Simulation summary

formula; space group; case; theory; result
BaAlBr₆; Fm3̄m, cubic; on the lattice of CaAlBr6; HSE; density of states N(E) averaged over approximately E_F ± 0.2 eV 0.937 states/eV per atom
Nb₃Mo₂Ge₃C; P6₃/mcm, hexagonal; (101̄0) slab; r²SCAN; E_surf 1.95 J m⁻²
Ba₂OsP₂; I4/mmm, tetragonal; at 3 GPa; GGA-PBEsol; maximum local spin moment 0.256 Bohr magnetons
ZnBe2O3; I-4m2; -; r²SCAN; bulk modulus B_0 195 GPa